Calculated properties

Co-Ni-Cu-Al compound Co2Ni3Cu2Al7 in Amm2 by MACE-MPA-0 (machine-learned potential) => conventional cell volume 339.7 Å³, number of atoms in the cell 28, volume per atom 12.13 Å³
sodium potassium scandium fluoride Na2KScF6 in Fm-3m by PET-MAD-S 1.6 (machine-learned potential) => conventional cell volume 695.4 Å³, number of atoms in the cell 40
Na12Li4In4GeTe12 in I23 by HSE06 => conventional cell volume (Z = 2) 1965 Å³
AsSeO in I4/mmm by mBEEF => conventional cell volume (Z = 4) 197.8 Å³
Cs2SrBr2Cl2 in I4/mmm by HSEsol => conventional cell volume 560.8 Å³, number of atoms in the cell 14, volume per atom 40.06 Å³
NaLaHfNbO6 in F-43m by PBE => conventional cell volume (Z = 4) 537.3 Å³
Zr-Rh-Ga compound Zr3RhGa5 in P-62m by PBEsol => conventional cell volume (9 atoms) 151.6 Å³
Ge3Si in Imm2 by LDA => conventional cell volume 348.9 Å³, number of formula units Z 4